derived from r2SCAN and from AFQMC on cohesion (with the RPA's size correction) predicts that SrSiN2 in P21/c has a cohesive energy density from auxiliary-field quantum Monte Carlo of 0.392 eV/Å³.